Simulation summary

Q: What does DFT-r2SCAN give for L21 ScCu$_{2}$Al?
A: The mean energy for a set of vacant lattice sites is 0.80 eV.